Simulation summary

## Ag2AlBS4 (space group I-4, No. 82), nickel on the aluminum site (Ni_Al), growth conditions most conducive to defect formation
r2SCAN with HSE06 band edges results
ΔEf(q = -3) with the Fermi energy at the VBM: 7.95 eV

## Cs4Mg3H10 (space group Cmce, No. 64), interstitial copper atom (Cu_i), in equilibrium with the host's decomposition products
r2SCAN with HSE06 band edges results
remark: further charges may be stable
ΔEf(q = +3) with the Fermi energy at the VBM: -2.47 eV
ΔEf(q = +2) with the Fermi energy at the VBM: -1.78 eV
ΔEf(q = +1) with the Fermi energy at the VBM: -0.62 eV
ΔEf(q = 0) with the Fermi energy at the VBM: 2.52 eV
ΔEf(q = -1) with the Fermi energy at the VBM: 6.07 eV

## skippenite (Bi2TeSe2) (space group R-3m), F on Te's site, in the growth that favours it most
r2SCAN+rVV10 with HSE06 band edges results
ΔEf(q = +1) with the Fermi energy at the VBM: 0.07 eV
ΔEf(q = 0) with the Fermi energy at the VBM: 1.07 eV
ΔEf(q = -1) with the Fermi energy at the VBM: 1.72 eV

## Ba3ZnPtO6 (space group R-3c, No. 167), vacant platinum site (Va_Pt), growth conditions most conducive to defect formation
r2SCAN with HSE06 band edges results
remark: further charges may be stable
ΔEf(q = +2) with the Fermi energy at the VBM: 4.51 eV
ΔEf(q = 0) with the Fermi energy at the VBM: 5.10 eV
ΔEf(q = -2) with the Fermi energy at the VBM: 6.72 eV
ΔEf(q = -3) with the Fermi energy at the VBM: 7.42 eV
ΔEf(q = -4) with the Fermi energy at the VBM: 9.02 eV

## AgCuAl2Te4 (space group I-42m, No. 121), aluminum-on-copper antisite (Al_Cu), growth conditions most conducive to defect formation
r2SCAN+rVV10 with HSE06 band edges results
ΔEf(q = +2) with the Fermi energy at the VBM: -0.06 eV
ΔEf(q = +1) with the Fermi energy at the VBM: 1.32 eV
ΔEf(q = 0) with the Fermi energy at the VBM: 2.04 eV
ΔEf(q = -1) with the Fermi energy at the VBM: 3.69 eV
ΔEf(q = -2) with the Fermi energy at the VBM: 5.64 eV

## BaAl2O(BO3)2 (space group R32, No. 155), vacant barium site (Va_Ba), growth conditions most conducive to defect formation
r2SCAN with HSE06 band edges results
remark: further charges may be stable
ΔEf(q = -1) with the Fermi energy at the VBM: 5.92 eV
ΔEf(q = -2) with the Fermi energy at the VBM: 8.36 eV

## Ga3O3(PO4) (space group R3m, No. 160), gallium self-interstitial (Ga_i), growth conditions most conducive to defect formation
r2SCAN with HSE06 band edges results
remark: further charges may be stable
ΔEf(q = +3) with the Fermi energy at the VBM: -6.56 eV
ΔEf(q = +2) with the Fermi energy at the VBM: -2.30 eV
ΔEf(q = +1) with the Fermi energy at the VBM: 0.94 eV

## Ba2MgGa2P4 (space group C2/m, No. 12), interstitial hydrogen atom (H_i), growth conditions most conducive to defect formation
r2SCAN with HSE06 band edges results
remark: further charges may be stable
ΔEf(q = +1) with the Fermi energy at the VBM: 0.34 eV
ΔEf(q = -1) with the Fermi energy at the VBM: 2.11 eV